Computed values

Compound  Symmetry  Case  Functional  Remark  Result
Ba2Au2BiSb  P-6m2  -  r2SCAN+rVV10  -  real part of the dielectric function at 633 nm 12; ε$_2$ at 633 nm 25
Cd1 Cl2 F2 Rb2  I4/mmm  -  r2SCAN+rVV10  -  average vibrational frequency of the rubidium atoms 85 1/cm; average vibrational frequency of the cadmium atoms 129 1/cm; average vibrational frequency of the chlorine atoms 151 1/cm; average vibrational frequency of the fluorine atoms 211 1/cm
Ca2 Hf1 Se4  Pbam  -  r2SCAN+rVV10  -  calculated energy band gap 1.30 eV
Sc4CSeS2  P2/m  -  DFT (PBEsol)  -  lowest ω$_{opt}$(Γ) (< 0 if imaginary) 135.3 1/cm; electron-phonon interaction constant lambda 0.295; electron mean free path (EMFP) at 300 K 7.424 nm
Br8 F1 Pu2  C2/m  -  r2SCAN+rVV10  -  minimum plutonium–fluorine bond distance d$_{min}$ 2.23 Å; minimum plutonium–bromine bond distance d$_{min}$ 2.66 Å
LiGa(NH2)4  P21  -  r2SCAN+rVV10  -  pressure coefficient of the highest-frequency mode 9.8 cm-1/GPa; γ$_i$ of the highest-frequency mode 0.04; bulk modulus B 16 GPa
Hg1 Mg3 S4  P$\bar{4}$3m  +3% (110) biaxial strain  MACE-MPA-0 (machine-learned potential)  -  total energy per atom referenced to zero strain 12.21 meV atom⁻¹; average in-plane normal stress (+ tensile, − compressive) 2.691 GPa
Ag1 Ti2  Cmcm  -  DFT (r2SCAN)  -  bare plasma frequency ω$_{pl}$ 2.54 eV; square root of the mean-square Fermi velocity 2.29 ×10⁵ m/s; electrical resistivity times electron MFP 19.5 ×10⁻¹⁶ Ω m²; lowest plasma frequency ω$_p$ 1.23 eV; maximum plasma energy ħω_p 3.14 eV; electrical resistivity times electron mean free path (ρ·λ) for transport along the best axis 13.8 ×10⁻¹⁶ Ω m²
Ba2 F1 N1  R$\bar{3}$m  (10$\bar{1}$4) surface, top layer Ba, then NF, from the bulk band edges  hybrid DFT (HSE06)  -  conduction band minimum below the vacuum level 0.54 eV
monoclinic Ga$_2$O$_3$  -  beryllium atom occupying a gallium lattice site neighboring a nitrogen atom occupying an oxygen lattice site  hybrid DFT (HSE06)  Be_Ga–N_O(+1) is lower with its parts further apart  pair binding energy for $\mathrm{Be_{Ga}}$′ + $\mathrm{N_{O}}^{••}$ → ($\mathrm{Be_{Ga}}$-$\mathrm{N_{O}}$)$^{•}$ (isolated defects minus complex) 1.24 eV
In1 K5 O4  Pmmn  -  DFT (r2SCAN)  -  density-of-states mass of conduction electrons 0.44 m0; effective density of states at the conduction band edge at 300 K 7.3e+18 cm⁻³; energy separation between the two lowest conduction bands 1.95 eV; m$_h$ 16 m0; valence-band density-of-states effective mass 15 m0; N$_v$ at 300 K 1.4e+21 cm⁻³
Y6RuO12  R-3  -  DFT (r2SCAN)  without LO-TO splitting  highest optical phonon frequency at Γ 677 1/cm
HfTiF6  Fm-3m  -  SevenNet-l3i5 (machine-learned potential)  doubtful: the cell is unstable against strain in DFT  G$_H$ 18.67 GPa; Young's modulus (Voigt–Reuss–Hill average) 48.92 GPa; single-crystal elastic constant C11 144.5 GPa; single-crystal elastic constant C12 -7.80 GPa; single-crystal elastic constant C44 3.09 GPa; Poisson's ratio (Hill) 0.310
K6CaCl8  Fm-3m  -  r2SCAN + spin-orbit coupling  -  spin splitting of the valence band 0.00 meV; k-linear spin-splitting coefficient of the valence band 0.00 eV Å; spin-splitting energy ΔE (CB) 0.00 meV; conduction-band spin-splitting coefficient α 0.00 eV Å
P2Se5  P21/c  (10-1) surface  r2SCAN+rVV10  -  specific surface energy 0.18 J/m²
Ba1 Np1 O6 Pd1  P$\bar{3}$1c  -  DFT (r2SCAN)  -  minimum palladium–oxygen bond distance d$_{min}$ 2.01 Å; minimum neptunium–oxygen bond distance d$_{min}$ 2.07 Å; minimum barium–oxygen bond distance d$_{min}$ 2.68 Å
P-3m1 Ta2C(0001) on P63mc AlN(0001)A, fit 2  -  -  r2SCAN+rVV10  this method failed a lab check: work of separation  interface separation energy 4.64 J/m²
C$_{12}$H$_{17}$N$_3$O$_2$S  Pc  -  r2SCAN+rVV10  -  electron effective mass in a direction tilted 4 degrees from the perpendicular to the ab plane 2.6 m0; electron effective mass along b 5.3 m0; effective electron mass at 4° to the a direction 7.6 m0
hexagonal Li$_3$Sb  -  carriers: electrons  PBEsol, with HSE06's band energies  -  acoustic phonon contribution to electron resistivity (to the nearest 5%) 15 %; n-type density-of-states effective mass from HSE06 bands 0.45 m0
Ba1 La2 O7 Sc2  P4$_2$/mnm  evaluated at temperature T = 300 K  DFT (r2SCAN)  -  percentage ratio of third-order to harmonic forces under classical thermal sampling 14; percentage contribution of four-phonon processes to the scattering of heat-carrying phonons 5; percentage of lattice thermal conductivity from wave-like tunnelling 23
Ca4MgTe5  R-3m  neutral Te vacancy (site 1 of 3), 30-atom cell, from the pure elements  MS2  doubtful: it includes the strain energy of another functional's geometry  formation energy 4.06 eV
Ir1 S4 Sb1  C2/m  evaluated at temperature T = 300 K  r2SCAN+rVV10  -  median free path ℓ of the phonons that carry heat 93 nm; thermal-conductivity-weighted median phonon group velocity 3.1 km s⁻¹; median τ of heat-carrying phonons 27 ps
Sr2Zn3In5  P-4m2  -  DFT (r2SCAN)  -  ρλ along the worst axis 25.9 ×10⁻¹⁶ Ω m²
Ag2MgGeS4  Pmn21  -  DFT (r2SCAN)  -  band center ε_3p − E$_{VBM}$ of occupied S states -3.04 eV
Au3 In2 Pr1  P6$_3$/mmc  -  DFT (PBEsol)  -  crystallographic density D$_x$ 12.43 g/cm3; formation energy with respect to competing phases -1 meV atom⁻¹; DOS at the Fermi level 0.30 per eV per atom
Cu2 In2 S3 Te1  C2  -  DFT (r2SCAN)  signs depend on the cell's orientation  piezoelectric modulus e$_{14}$ -0.16 C/m²; piezoelectric modulus e$_{16}$ 0.14 C/m²; piezoelectric modulus e$_{21}$ 0.15 C/m²; piezoelectric modulus e$_{22}$ 0.03 C/m²; piezoelectric modulus e$_{23}$ -0.09 C/m²; piezoelectric modulus e$_{25}$ -0.10 C/m²
S1 Sc2 Si1  R$\bar{3}$m  -  DFT (PBEsol)  without LO-TO splitting  highest optical phonon frequency at Γ 382 1/cm
Al2 Ba1 O8 Si2  P$\bar{3}$m1  -  DFT (r2SCAN)  -  number of electrons in occupied 2p states per O atom 5.2; band center ε_2p − E$_{VBM}$ of occupied O states -2.31 eV
Al2 Mo3 V3  R32  -  DFT (r2SCAN)  -  volume scaling exponent of the magnetic moment 5.59; K 201 GPa
As1 Bi1 Se1  Pnma  -  r2SCAN+rVV10  -  elastic stiffness constant C$_{44}$ 21.9 GPa; elastic stiffness constant C$_{55}$ 18.6 GPa; elastic stiffness constant C$_{66}$ 40.4 GPa
N1 S3 Y4  I4/mmm  -  DFT (r2SCAN)  -  bare plasma frequency ω$_{pl}$ 5.17 eV; square root of the mean-square Fermi velocity 7.66 ×10⁵ m/s; electrical resistivity times electron MFP 14.7 ×10⁻¹⁶ Ω m²; lowest plasma frequency ω$_p$ 3.92 eV; maximum plasma energy ħω_p 5.69 eV; electrical resistivity times electron mean free path (ρ·λ) for transport along the best axis 12.4 ×10⁻¹⁶ Ω m²
Nb1 Rb1 Se4 Tl2  I$\bar{4}$2m  at a pressure of 3 GPa  r2SCANh  -  calculated smallest direct gap 2.463 eV